First-principles data

crystal, space group, method, result
ZrTaPt8, Cmmm, PBEsol, unit-cell volume (Z = 2) 313.1 Å³
Nb5CN4, R-3m, PBEsol, cell volume (hexagonal axes) 318.8 Å³; number of atoms in the cell 30; volume per atom 10.63 Å³
FrCs4HBr4, I4/m, r2SCAN, conventional cell volume (Z = 2) 937.3 Å³
CoPt4Zn, P4/mmm, PBEsol, conventional cell volume (6 atoms) 83.82 Å³
ceria (CeO2), Fm-3m, HSE06, unit-cell volume (Z = 4) 157.0 Å³
PtS2O8, C2/m, r²SCAN+rVV10, unit cell volume (22 atoms) 277.8 Å³
pyrochlore La2Zr2O7, -, PBE+D3, unit cell volume (Z = 8) 1258 Å³; volume per atom 14.29 Å³
CO2, P6222, PW91, cell volume 74.91 Å³; number of atoms in the cell 9
Sc2MnSiN4, P-6m2, PBEsol, cell volume V 91.00 Å³; number of atoms in the cell 8; volume per atom 11.37 Å³
PbCdS2, R-3m, PET-MAD-S 1.6 (machine-learned potential), unit cell volume (hexagonal axes) 279.2 Å³; number of formula units Z 3
AuInTe2, I-42d, PBEsol, cell volume 521.9 Å³; number of atoms in the cell 16
MgLaCuP2, P3m1, LDA, volume of the unit cell (5 atoms) 97.53 Å³
Rb2PbCdBr4Cl2, P21/c, r²SCAN+rVV10, unit cell volume (20 atoms) 654.0 Å³; volume per atom 32.70 Å³
NiAs-type BaO, P63/mmc, LDA, conventional cell volume (4 atoms) 77.01 Å³
RbK2P, Fm-3m, PBEsol+D3(BJ)-ATM, unit-cell volume 461.6 Å³; number of atoms in the cell 16; volume per atom 28.85 Å³
BeNiF5, P4/n, r2SCAN, volume of the unit cell (14 atoms) 140.7 Å³; volume per atom 10.05 Å³
MnN2Se2, P-3m1, rev-vdW-DF2, unit cell volume 102.8 Å³; number of formula units Z 1
BiAsPoO2, P21/c, r²SCAN+rVV10, volume of the conventional unit cell (20 atoms) 437.6 Å³
AuCuSn2, P-3m1, PBEsol, unit-cell volume 244.8 Å³; number of atoms in the cell 12; volume per atom 20.40 Å³
RbScTe2, P63/mmc, PBEsol, volume of the unit cell 262.4 Å³; number of formula units Z 2
Zr3S2Se3Te, P3m1, LDA, cell volume 211.6 Å³; number of formula units Z 1; volume per atom 23.51 Å³
LaPdPt4, Cmmm, MACE-MPA-0 (machine-learned potential), unit cell volume 229.4 Å³; number of atoms in the cell 12; volume per atom 19.12 Å³
1T-SnSe2, P-3m1, SCAN, cell volume V 81.96 Å³; number of formula units Z 1; volume per atom 27.32 Å³
RbLiCd3O4, Cm, r2SCAN, unit cell volume 278.8 Å³; number of formula units Z 2
Mn2Co4GeP, I41/amd, r2SCAN, conventional cell volume (32 atoms) 357.1 Å³; volume per atom 11.16 Å³
W2CoIr, Pmma, r2SCAN, cell volume V 224.0 Å³; number of formula units Z 4
MgCd2S3, Immm, r2SCAN, unit cell volume (Z = 2) 234.0 Å³
Ba2Zn, C2/m, r2SCAN, cell volume V (6 atoms) 261.3 Å³; volume per atom 43.54 Å³
Na2(OH)I, P21/m, r2SCAN, volume of the conventional unit cell 192.8 Å³; number of atoms in the cell 10; volume per atom 19.28 Å³
HgGe5Si2SbAs, Imm2, r2SCAN, volume of the unit cell 486.4 Å³; number of formula units Z 2; volume per atom 24.32 Å³
TlAsO4, Cmcm, r²SCAN+rVV10, unit cell volume (Z = 4) 328.3 Å³; volume per atom 13.68 Å³
half-Heusler DyPdSb, -, r²SCANh, unit cell volume (12 atoms) 280.2 Å³; volume per atom 23.35 Å³